Simulation summary

According to r2SCAN with HSE06 band edges, Se_{S} in hexagonal NbKS₂ in P6₃/mmc, No. 194 (in the growth that favours it most) has an energy of formation for net charge 0 with the electron chemical potential at the VBM of 0.62 eV.
At the r2SCAN with HSE06 band edges level, Hᵢ in hexagonal Al₂BaO₄ in P6₃, No. 173 (in the growth that favours it most) shows an energy of formation for net charge +1 with the electron chemical potential at the VBM of -1.77 eV, an energy of formation for net charge 0 with the electron chemical potential at the VBM of 2.88 eV and an energy of formation for net charge -1 with the electron chemical potential at the VBM of 5.69 eV.
At the r2SCAN with HSE06 band edges level, Ba vacancy in BaZnTe2O7 in Ama2 (in the growth that favours it most) (remark: further charges may be stable) shows an energy of formation for net charge +1 with the electron chemical potential at the VBM of 5.98 eV, an energy of formation for net charge 0 with the electron chemical potential at the VBM of 5.75 eV and an energy of formation for net charge -2 with the electron chemical potential at the VBM of 6.67 eV.
At the r2SCAN with HSE06 band edges level, Mg_{Y} in triclinic Y₂MoO₁₂Se₃ in P-1, No. 2 (site 2i at 0.27 0.36 0.49, in the growth that favours it most) shows an energy of formation for net charge +2 with the electron chemical potential at the VBM of 1.17 eV, an energy of formation for net charge 0 with the electron chemical potential at the VBM of 1.95 eV and an energy of formation for net charge -1 with the electron chemical potential at the VBM of 3.04 eV.
At the r2SCAN with HSE06 band edges level, Ti_{Cu} in tetragonal TiCu₂Rb₂S₄ in P4₂/mcm, No. 132 (in the growth that favours it most) shows an energy of formation for net charge +3 with the electron chemical potential at the VBM of 0.02 eV, an energy of formation for net charge +2 with the electron chemical potential at the VBM of -0.31 eV, an energy of formation for net charge +1 with the electron chemical potential at the VBM of -0.13 eV, an energy of formation for net charge 0 with the electron chemical potential at the VBM of 1.48 eV and an energy of formation for net charge -1 with the electron chemical potential at the VBM of 4.10 eV.
At the r2SCAN with HSE06 band edges level, V_{Ba} in cubic TaYBa₂O₆ (in the growth that favours it most) (remark: further charges may be stable; The perfect crystal gains by a distortion that a defect or a carrier set off in another calculation, so it is probably unstable at 0 K, and these numbers are for the undistorted form) shows an energy of formation for net charge +2 with the electron chemical potential at the VBM of 3.21 eV, an energy of formation for net charge 0 with the electron chemical potential at the VBM of 4.00 eV, an energy of formation for net charge -1 with the electron chemical potential at the VBM of 4.18 eV and an energy of formation for net charge -2 with the electron chemical potential at the VBM of 5.00 eV.
According to r2SCAN with HSE06 band edges, Sc on Mo's site in Sc2Mo3O12 in Pbcn (site 8d at 0.14 0.4 0.38, in the growth that favours it most) has an energy of formation for net charge +1 with the electron chemical potential at the VBM of 4.05 eV, an energy of formation for net charge 0 with the electron chemical potential at the VBM of 5.88 eV, an energy of formation for net charge -1 with the electron chemical potential at the VBM of 8.76 eV and an energy of formation for net charge -2 with the electron chemical potential at the VBM of 11.67 eV.
At the r2SCAN with HSE06 band edges level, S vacancy in Sr2Bi2O2S3 in C2/m (site 4i at 0.37 0 0.29, in the growth that favours it most) (remark: further charges may be stable) shows an energy of formation for net charge +2 with the electron chemical potential at the VBM of -0.61 eV, an energy of formation for net charge +1 with the electron chemical potential at the VBM of 0.60 eV, an energy of formation for net charge 0 with the electron chemical potential at the VBM of 1.66 eV, an energy of formation for net charge -1 with the electron chemical potential at the VBM of 3.66 eV and an energy of formation for net charge -2 with the electron chemical potential at the VBM of 5.13 eV.
According to r2SCAN with HSE06 band edges, interstitial Na in NaErO2 in C2/c (in the growth that favours it most) (remark: further charges may be stable) has an energy of formation for net charge +1 with the electron chemical potential at the VBM of -1.94 eV.
At the r2SCAN+rVV10 with HSE06 band edges level, F_{O} in monoclinic C₆H₄CsNO₃ in P2₁/c, No. 14 (site 4e at 0.14 0.49 0.16, in equilibrium with the phases into which the crystal would decompose) (remark: further charges may be stable) shows an energy of formation for net charge 0 with the electron chemical potential at the VBM of 1.88 eV and an energy of formation for net charge -1 with the electron chemical potential at the VBM of 6.36 eV.
According to r2SCAN with HSE06 band edges, Sn vacancy in Sr4Hf3SnO12 in P-1 (in the growth that favours it most) has an energy of formation for net charge -4 with the electron chemical potential at the VBM of 13.58 eV.
At the r2SCAN+rVV10 with HSE06 band edges level, V_{Cd} in cubic Cd₇HgTe₈ in F-43m, No. 216 (site 24g at 0.0 0.25 0.25, in the growth that favours it most) shows an energy of formation for net charge +2 with the electron chemical potential at the VBM of 1.60 eV, an energy of formation for net charge 0 with the electron chemical potential at the VBM of 1.52 eV and an energy of formation for net charge -2 with the electron chemical potential at the VBM of 2.41 eV.
According to r2SCAN+rVV10 with HSE06 band edges, La_{Hg} in tetragonal BeHgTe₂ in I-42d, No. 122 (in the growth that favours it most) (remark: further charges may be stable) has an energy of formation for net charge +1 with the electron chemical potential at the VBM of 1.28 eV and an energy of formation for net charge -1 with the electron chemical potential at the VBM of 3.83 eV.
At the r2SCAN with HSE06 band edges level, N_{Se} in monoclinic AlCuTeSe in Cc, No. 9 (in the growth that favours it most) shows an energy of formation for net charge 0 with the electron chemical potential at the VBM of 2.98 eV and an energy of formation for net charge -1 with the electron chemical potential at the VBM of 3.05 eV.
According to r2SCAN+rVV10 with HSE06 band edges, V_{Hf} in rhombohedral ZrHf₃S₈ in R-3m, No. 166 (in the growth that favours it most) has an energy of formation for net charge +2 with the electron chemical potential at the VBM of 2.64 eV, an energy of formation for net charge +1 with the electron chemical potential at the VBM of 3.42 eV, an energy of formation for net charge 0 with the electron chemical potential at the VBM of 3.63 eV, an energy of formation for net charge -1 with the electron chemical potential at the VBM of 4.93 eV, an energy of formation for net charge -2 with the electron chemical potential at the VBM of 5.70 eV and an energy of formation for net charge -4 with the electron chemical potential at the VBM of 8.38 eV.
At the r2SCAN+rVV10 with HSE06 band edges level, Hᵢ in tetragonal LiRb₅O₂Te in P4/mmm, No. 123 (in the growth that favours it most) shows an energy of formation for net charge +1 with the electron chemical potential at the VBM of -0.92 eV and an energy of formation for net charge -1 with the electron chemical potential at the VBM of 2.48 eV.
At the r2SCAN with HSE06 band edges level, Ti_{Sr} in tetragonal TiSrO₃ (in the growth that favours it most) (remark: further charges may be stable; By its imaginary polar vibration the perfect crystal would distort at 0 K, and these numbers are for the undistorted form) shows an energy of formation for net charge +2 with the electron chemical potential at the VBM of -4.47 eV and an energy of formation for net charge +1 with the electron chemical potential at the VBM of -1.73 eV.
At the r2SCAN+rVV10 with HSE06 band edges level, F on S's site in I-Cu2WS4 in I-42m (in the growth that favours it most) shows an energy of formation for net charge +1 with the electron chemical potential at the VBM of 0.82 eV, an energy of formation for net charge 0 with the electron chemical potential at the VBM of 2.12 eV and an energy of formation for net charge -1 with the electron chemical potential at the VBM of 4.29 eV.
According to r2SCAN with HSE06 band edges, C on Sb's site in TmPtSb in F-43m (in the growth that favours it most) has an energy of formation for net charge 0 with the electron chemical potential at the VBM of 5.01 eV and an energy of formation for net charge -1 with the electron chemical potential at the VBM of 5.03 eV.
According to r2SCAN with HSE06 band edges, Ga_{Si} in monoclinic NaSi in C2/c, No. 15 (site 8f at 0.06 0.2 0.69, in the growth that favours it most) has an energy of formation for net charge +1 with the electron chemical potential at the VBM of 0.49 eV, an energy of formation for net charge 0 with the electron chemical potential at the VBM of 0.77 eV and an energy of formation for net charge -1 with the electron chemical potential at the VBM of 1.46 eV.
According to r2SCAN with HSE06 band edges, Hᵢ in monoclinic TiZr₄Pb₅O₁₅ in Cm, No. 8 (in the growth that favours it most) has an energy of formation for net charge +1 with the electron chemical potential at the VBM of -1.47 eV and an energy of formation for net charge -1 with the electron chemical potential at the VBM of 4.81 eV.
According to r2SCAN with HSE06 band edges, Dy_{Ca} in triclinic Ca₄P₆O₁₉ in P-1, No. 2 (site 2i at 0.1 0.65 0.33, in the growth that favours it most) has an energy of formation for net charge +1 with the electron chemical potential at the VBM of -3.12 eV and an energy of formation for net charge -1 with the electron chemical potential at the VBM of 5.64 eV.
At the r2SCAN with HSE06 band edges level, C on P's site in Cd2GeP4 in Pnma (site 8d at 0.04 0.52 0.67, in the growth that favours it most) shows an energy of formation for net charge 0 with the electron chemical potential at the VBM of 2.67 eV and an energy of formation for net charge -1 with the electron chemical potential at the VBM of 2.71 eV.
According to r2SCAN with HSE06 band edges, V_{Be} in monoclinic BeLiN in P2₁/c, No. 14 (in the growth that favours it most) has an energy of formation for net charge +4 with the electron chemical potential at the VBM of 1.90 eV, an energy of formation for net charge +3 with the electron chemical potential at the VBM of 1.77 eV, an energy of formation for net charge 0 with the electron chemical potential at the VBM of 3.86 eV, an energy of formation for net charge -1 with the electron chemical potential at the VBM of 5.28 eV and an energy of formation for net charge -2 with the electron chemical potential at the VBM of 7.42 eV.
According to r2SCAN with HSE06 band edges, Ga_{Be} in β-BeO (in the growth that favours it most) has an energy of formation for net charge +1 with the electron chemical potential at the VBM of -2.45 eV, an energy of formation for net charge 0 with the electron chemical potential at the VBM of 4.28 eV, an energy of formation for net charge -1 with the electron chemical potential at the VBM of 10.73 eV, an energy of formation for net charge -2 with the electron chemical potential at the VBM of 19.50 eV and an energy of formation for net charge -3 with the electron chemical potential at the VBM of 27.42 eV.
At the r2SCAN with HSE06 band edges level, V_{O} in beta-TaLi₃O₄ (site 8f at 0.2 0.12 0.37, in the growth that favours it most) (remark: further charges may be stable) shows an energy of formation for net charge +2 with the electron chemical potential at the VBM of -6.21 eV, an energy of formation for net charge +1 with the electron chemical potential at the VBM of -2.37 eV, an energy of formation for net charge 0 with the electron chemical potential at the VBM of 2.32 eV, an energy of formation for net charge -1 with the electron chemical potential at the VBM of 7.67 eV and an energy of formation for net charge -2 with the electron chemical potential at the VBM of 13.27 eV.
At the r2SCAN with HSE06 band edges level, Sb_{Ag} in monoclinic AgGeSbO₅ in C2/c, No. 15 (in the growth that favours it most) (remark: further charges may be stable) shows an energy of formation for net charge +2 with the electron chemical potential at the VBM of -1.39 eV.
According to r2SCAN with HSE06 band edges, Al_{Mg} in trigonal ZnMgSeS in P3m1, No. 156 (in the growth that favours it most) has an energy of formation for net charge +1 with the electron chemical potential at the VBM of -2.30 eV and an energy of formation for net charge 0 with the electron chemical potential at the VBM of 0.52 eV.
According to r2SCAN with HSE06 band edges, Hᵢ in orthorhombic BiAgCa₂S₄ in Fmm2, No. 42 (in the growth that favours it most) has an energy of formation for net charge +1 with the electron chemical potential at the VBM of 0.44 eV, an energy of formation for net charge 0 with the electron chemical potential at the VBM of 1.75 eV and an energy of formation for net charge -1 with the electron chemical potential at the VBM of 3.08 eV.
At the r2SCAN with HSE06 band edges level, Hᵢ in monoclinic Al₂Ca₃As₄ in C2/c, No. 15 (in the growth that favours it most) shows an energy of formation for net charge +1 with the electron chemical potential at the VBM of 1.07 eV.
At the r2SCAN+rVV10 with HSE06 band edges level, N_{Te} in NaCl-type SrTe (in the growth that favours it most) (remark: further charges may be stable) shows an energy of formation for net charge +2 with the electron chemical potential at the VBM of 1.80 eV, an energy of formation for net charge +1 with the electron chemical potential at the VBM of 2.22 eV, an energy of formation for net charge 0 with the electron chemical potential at the VBM of 2.56 eV and an energy of formation for net charge -1 with the electron chemical potential at the VBM of 3.49 eV.
At the r2SCAN+rVV10 with HSE06 band edges level, Sbᵢ in trigonal SbI₃ (in equilibrium with the phases into which the crystal would decompose) (remark: further charges may be stable) shows an energy of formation for net charge +3 with the electron chemical potential at the VBM of -2.36 eV, an energy of formation for net charge +2 with the electron chemical potential at the VBM of -0.76 eV, an energy of formation for net charge +1 with the electron chemical potential at the VBM of 0.74 eV, an energy of formation for net charge 0 with the electron chemical potential at the VBM of 1.78 eV and an energy of formation for net charge -1 with the electron chemical potential at the VBM of 2.73 eV.